First-principles data

Calculations on oxygen incorporated on the nitrogen sublattice in C2H9BKN in P21/c, No. 14 with r2SCAN+rVV10 with HSE06 band edges yield an unpaired electron count at charge +1 of 0.00, an unpaired electron count at charge 0 of 1 and an unpaired electron count at charge -1 of 0.00.

With DFT (r2SCAN), we obtain for potassium arsenide (KAs) in P212121, No. 19 a shear modulus of 9 GPa and a Young modulus of 23 GPa.

Calculations on Y8AlSi2O16(AsO4) in P1 with DFT (r2SCAN) yield a shear modulus of 56 GPa and a Young modulus of 149 GPa.

Calculations on sulvanite Cu3S4V in P-43m, No. 215 with DFT (r2SCAN) yield a maximum polar-mode LO frequency ωLO of 459 cm⁻¹.

Calculations on AgCu2 intermetallic in Cmcm, No. 63 with hybrid DFT (HSE06) yield a calculated band gap of 0.00 eV.

Calculations on a-IZO (In:Zn = 62:38) with DFT (r2SCAN) (remark: a learned potential made the glass) yield a static dielectric constant of 13.643.

With r2SCAN + SOC, we obtain for NbCoRhPt in Pmmm a μ_orb of Nb (spins ∥ c) of 0.004 Bohr magnetons and a m_orb(Co) for M ∥ b of 0.054 Bohr magnetons.

With r2SCAN+rVV10 with HSE06 band edges, we obtain for P63/mmc PtSb(10-10) on Pbca PdS2(001) (remark: this method failed a lab check: a barrier's change between two metals on one substrate) a Schottky barrier Φn of 0.33 eV and a Schottky barrier Φp of 0.58 eV.

Calculations on ordered HfSe1.5S0.5 in Pmn21, No. 31 (600 K) with r2SCAN+rVV10 yield a median vg of heat-carrying phonons along the κ_max direction of 2.4 km/s and a median lifetime of heat-carrying phonons along the direction of highest thermal conductivity of 10 ps.

Calculations on BNaO8Si3 in P-1, No. 2 with BLYP yield a calculated minimum direct band gap of 5.16 eV.

Calculations on AgSSeY in Cmm2, No. 35 (uniaxial strain ∥ [010]: +0.75%) with DFT (r2SCAN) yield a length of lattice vector a of 9.180 Å, a lattice parameter b of 9.755 Å, a cell parameter along the c axis of 4.157 Å, a D_calc of 5.492 g/cm3, a ⟨dNN⟩ of 2.685 Å and a shortest Ag nearest-neighbour distance of 2.647 Å.

With DFT (r2SCAN), we obtain for hafnium manganese antimonide (HfMnSb2) in P-3m1, No. 164 a D_calc of 8.45 g/cm3, an energy relative to competing phases of -13 meV/atom, a cohesive energy (E_coh) of 4.11 eV/atom and a D(EF) of 0.38 per eV per atom.

Calculations on Cd4S2Te3Zn in R3m, No. 160 with PBE0 yield a cell volume per atom of 29.8 Å³ per atom.

With DFT (r2SCAN), we obtain for a neutral missing nickel atom in ScNiGa2 intermetallic in Cmcm, No. 63 (Ni-rich conditions) a formation energy E_f of 1.75 eV.

Calculations on MgInGa intermetallic in F-43m, No. 216 with DFT (r2SCAN) yield a shear modulus of 27.1 GPa, a Young modulus of 69.2 GPa, a Poisson's ratio σ of 0.28, a D_calc of 5.12 g/cm3, an inverse volume compressibility of 51.2 GPa and an AU of 0.04.

Calculations on MnSeO3 (manganese selenite) in P21/c, No. 14 with r2SCAN+U yield a m*_DOS (electrons) of 3.3 m0, an effective DOS Nc (T = 300 K) of 1.5e+20 per cm³, a ΔE to next CB (same spin) of 0.04 eV, a hole effective mass of 22 m0, a mdh* of 14 m0 and an effective density of states in the valence band at 300 K of 1.3e+21 per cm³.

Calculations on wurtzite BeO in P63mc with hybrid DFT (HSE06) yield a calculated band gap of 9.52 eV. Experimentally, it has a band gap of 10.6 eV.

With hybrid DFT (HSE06), we obtain for the (11-2) surface of KBe2B3O7 in C2/c (ending in KBeO over Be, from the bulk band edges) a VBM depth below vacuum of 7.68 eV.

Calculations on Ga5As4Sb in Imm2 (on the lattice of Al5As4Sb) with PET-OMAD-S (machine-learned potential) (remark: without LO-TO splitting) yield a highest optical phonon frequency at Γ of 251 cm⁻¹.

With r2SCAN + SOC, we obtain for gallium aluminum telluride (GaAl2Te3) in C2/m, No. 12 an undoped electrical conductivity over relaxation time at 900 K of 0.00060 ×10¹⁸ per Ω m s.

With r2SCAN + SOC, we obtain for strontium tin phosphide (Sr14Sn3P12) in R3, No. 146 a valence-band spin splitting Δv of 3 meV and a conduction-electron spin splitting of 1 meV.

With DFT (r2SCAN), we obtain for ordered Zn3In0.25Ga1.75 in R-3m, No. 166 an EFG Vzz (In) of -4.45 ×10²¹ V/m², a quadrupole asymmetry parameter for indium of 0.00, a size of the In NMR quadrupolar coupling CQ of 83.1 MHz and a highest In NQR frequency of 13.9 MHz.

Calculations on B2 InNi with DFT (r2SCAN) yield an ε′(633 nm) of 3.5 and an optical dielectric constant (imaginary part, 633 nm) of 14.

Calculations on Ba6N3HCl2 in P-3m1 with r2SCAN+rVV10 yield a calculated band gap of 1.21 eV.